Calculations on Fe4F13 (R3) with r2SCAN+U yield a cell volume V (hexagonal axes, Z = 12) of 2723 Å³.

Calculations on C54 TiSi2 (Fddd) with SevenNet-0 (machine-learned potential) yield a cell volume V of 341.5 Å³ and a number of formula units Z of 8.

With r2SCAN, we obtain for E-Mg3Cr2Al18 a cell volume V (184 atoms) of 2990 Å³.

Calculations on AuSiAs (R3m) with r2SCAN yield a cell volume V (hexagonal axes, Z = 3) of 203.8 Å³.

With TPSS, we obtain for TiN (F-43m) a cell volume V (8 atoms) of 97.21 Å³.

With PET-OMAD-S (machine-learned potential), we obtain for InGaN2 (P3m1) a cell volume V of 107.5 Å³ and a number of formula units Z of 2.

Calculations on NiWO4 (P2/c) with CHGNet 0.3.0 (machine-learned potential) yield a cell volume V (12 atoms) of 134.7 Å³.

With revPBE, we obtain for Li2ZnGe (F-43m) a cell volume V of 242.4 Å³ and a number of atoms in the cell of 16.

With PBEsol, we obtain for β-LiGaO2 a cell volume V of 175.0 Å³, a number of formula units Z of 4 and a volume per atom of 10.94 Å³.

With PET-OMat-S (machine-learned potential), we obtain for InGa4AsSb4 (R3m) a cell volume V (hexagonal axes) of 901.7 Å³ and a number of formula units Z of 3.

With PBEsol, we obtain for MgCdSe2 (Pmc21) a cell volume V of 217.4 Å³ and a number of formula units Z of 2.

Calculations on LiCa4AgAs2Se2 (Pmmn) with HSE06 yield a cell volume V (20 atoms) of 473.4 Å³.